Simulation summary

## TiCsSeS₂ (P1̄)
r²SCAN+rVV10 results
Cs-site V_zz: 4.74 ×10²¹ V/m²
EFG asymmetry parameter η at the Cs site: 0.64
Cs quadrupolar coupling magnitude: 0.393 MHz
highest NQR transition frequency for Cs: 0.081 MHz
Ti-site V_zz: -2.28 ×10²¹ V/m²
EFG asymmetry parameter η at the Ti site: 0.87

## Ta4Nb3Co6 (R-3m)
r2SCAN results
Co-site V_zz: -2.20 ×10²¹ V/m²
EFG asymmetry parameter η at the Co site: 0.14
Co quadrupolar coupling magnitude: 22.4 MHz
highest NQR transition frequency for Co: 4.79 MHz

## Sc₃CeRb₄Te₈ (R3̄m)
r²SCAN+rVV10 results
Sc-site V_zz: -0.46 ×10²¹ V/m²
EFG asymmetry parameter η at the Sc site: 0.65
Sc quadrupolar coupling magnitude: 2.44 MHz
highest NQR transition frequency for Sc: 0.500 MHz

## SnCu₆Pd₁₂ (R3̄)
r2SCAN results
Cu-site V_zz: 0.75 ×10²¹ V/m²
EFG asymmetry parameter η at the Cu site: 0.75
Cu quadrupolar coupling magnitude: 3.96 MHz
highest NQR transition frequency for Cu: 2.16 MHz
Sn-site V_zz: 0.60 ×10²¹ V/m²
EFG asymmetry parameter η at the Sn site: 0.00

## Cr5CoRh6 (Immm)
r2SCAN results
Co-site V_zz: 0.43 ×10²¹ V/m²
EFG asymmetry parameter η at the Co site: 0.99
Co quadrupolar coupling magnitude: 4.42 MHz
highest NQR transition frequency for Co: 0.847 MHz

## CoFe₂B₂ (Immm)
r2SCAN results
B-site V_zz: 0.43 ×10²¹ V/m²
EFG asymmetry parameter η at the B site: 0.39
B quadrupolar coupling magnitude: 0.426 MHz
highest NQR transition frequency for B: 0.218 MHz

## ZrHg₃S₂Cl₆ (P3̄m1)
r²SCAN+rVV10 results
Zr-site V_zz: 0.59 ×10²¹ V/m²
EFG asymmetry parameter η at the Zr site: 0.00
Zr quadrupolar coupling magnitude: 2.50 MHz
highest NQR transition frequency for Zr: 0.749 MHz
S-site V_zz: -7.81 ×10²¹ V/m²
EFG asymmetry parameter η at the S site: 0.00

## Rh2MnSi (P4/mmm)
r2SCAN results
Rh-site V_zz: -3.89 ×10²¹ V/m²
EFG asymmetry parameter η at the Rh site: 0.27
Mn-site V_zz: -2.93 ×10²¹ V/m²
EFG asymmetry parameter η at the Mn site: 0.00
Mn quadrupolar coupling magnitude: 23.4 MHz
highest NQR transition frequency for Mn: 7.02 MHz

## ZnNi₃Y₂ (P6₃/mmc)
r2SCAN results
Zn-site V_zz: -4.33 ×10²¹ V/m²
EFG asymmetry parameter η at the Zn site: 0.00
Zn quadrupolar coupling magnitude: 12.8 MHz
highest NQR transition frequency for Zn: 3.84 MHz

## AlNaTe₂ (I4/mcm)
r²SCAN+rVV10 results
Na-site V_zz: 0.33 ×10²¹ V/m²
EFG asymmetry parameter η at the Na site: 0.00
Na quadrupolar coupling magnitude: 0.822 MHz
highest NQR transition frequency for Na: 0.411 MHz
Al-site V_zz: -0.42 ×10²¹ V/m²
EFG asymmetry parameter η at the Al site: 0.00

## BaCoCr2O8 (C2/m)
r²SCAN+U results
Ba-site V_zz: -16.0 ×10²¹ V/m²
EFG asymmetry parameter η at the Ba site: 0.03
Ba quadrupolar coupling magnitude: 91.5 MHz
highest NQR transition frequency for Ba: 45.8 MHz
Co-site V_zz: 9.15 ×10²¹ V/m²
EFG asymmetry parameter η at the Co site: 0.50

## Mg₂LaBa (P4/mmm)
r2SCAN results
Ba-site V_zz: -4.27 ×10²¹ V/m²
EFG asymmetry parameter η at the Ba site: 0.00
Ba quadrupolar coupling magnitude: 24.4 MHz
highest NQR transition frequency for Ba: 12.2 MHz

## Ba3Sn4Bi (I4/mcm)
r2SCAN results
Sn-site V_zz: 7.91 ×10²¹ V/m²
EFG asymmetry parameter η at the Sn site: 0.26
Bi-site V_zz: 21.8 ×10²¹ V/m²
EFG asymmetry parameter η at the Bi site: 0.00
Bi quadrupolar coupling magnitude: 222 MHz
highest NQR transition frequency for Bi: 37.0 MHz

## ThCdTeO₆ (P3̄1c)
r2SCAN results
Cd-site V_zz: 6.30 ×10²¹ V/m²
EFG asymmetry parameter η at the Cd site: 0.00
Th-site V_zz: -3.26 ×10²¹ V/m²
EFG asymmetry parameter η at the Th site: 0.00
Th quadrupolar coupling magnitude: 245 MHz
highest NQR transition frequency for Th: 73.4 MHz

## Pb4AlSb3O13 (R3m)
r2SCAN results
Al-site V_zz: -0.125 ×10²¹ V/m²
EFG asymmetry parameter η at the Al site: 0.00
Al quadrupolar coupling magnitude: 0.444 MHz
highest NQR transition frequency for Al: 0.133 MHz
Sb-site V_zz: -13.6 ×10²¹ V/m²
EFG asymmetry parameter η at the Sb site: 0.04

## Sn₂PbBr₆ (R3̄m)
r²SCAN+rVV10 results
Pb-site V_zz: 4.24 ×10²¹ V/m²
EFG asymmetry parameter η at the Pb site: 0.00
Sn-site V_zz: 2.22 ×10²¹ V/m²
EFG asymmetry parameter η at the Sn site: 0.00

## InPd₄Sr₂As₃ (P4̄m2)
r2SCAN results
Sr-site V_zz: -1.92 ×10²¹ V/m²
EFG asymmetry parameter η at the Sr site: 0.83
Sr quadrupolar coupling magnitude: 14.2 MHz
highest NQR transition frequency for Sr: 2.23 MHz
In-site V_zz: -10.6 ×10²¹ V/m²
EFG asymmetry parameter η at the In site: 0.00

## HgCo(SCN)4 (I-4)
r2SCAN results
Co-site V_zz: 1.33 ×10²¹ V/m²
EFG asymmetry parameter η at the Co site: 0.00
Co quadrupolar coupling magnitude: 13.5 MHz
highest NQR transition frequency for Co: 2.89 MHz
EFG asymmetry parameter η at the C site: 0.01

## Zr2Fe2Zn (Immm)
r2SCAN results
Zn-site V_zz: 6.20 ×10²¹ V/m²
EFG asymmetry parameter η at the Zn site: 0.63
Zn quadrupolar coupling magnitude: 18.3 MHz
highest NQR transition frequency for Zn: 5.14 MHz

## Y₅As₃ (P6₃/mcm)
r2SCAN results
As-site V_zz: 4.04 ×10²¹ V/m²
EFG asymmetry parameter η at the As site: 0.12
As quadrupolar coupling magnitude: 30.4 MHz
highest NQR transition frequency for As: 15.2 MHz

## C₁₈H₁₀FeN₄ (P1̄)
r²SCAN+rVV10 results
Fe-site V_zz: 9.39 ×10²¹ V/m²
EFG asymmetry parameter η at the Fe site: 0.54

## GaNaFr₂F₆ (R3̄m)
r2SCAN results
Na-site V_zz: -0.103 ×10²¹ V/m²
EFG asymmetry parameter η at the Na site: 0.00
Na quadrupolar coupling magnitude: 0.258 MHz
highest NQR transition frequency for Na: 0.129 MHz

## BaPdPtBi2 (P21/m)
r²SCAN+rVV10 results
Ba-site V_zz: 2.44 ×10²¹ V/m²
Ba quadrupolar coupling magnitude: 14.0 MHz
highest NQR transition frequency for Ba: 7.01 MHz
Pd-site V_zz: -2.43 ×10²¹ V/m²
EFG asymmetry parameter η at the Pd site: 0.95

## U4CoGa12 (Im-3m)
r2SCAN results
Co-site V_zz: 0.00 ×10²¹ V/m²